Simulation summary

| Formula | Symmetry | Functional | Cell volume V [Å³] | Number of formula units Z |
|---|---|---|---|---|
| Mg3P2 | P-3m1 | PBEsol | 96.03 | 1 |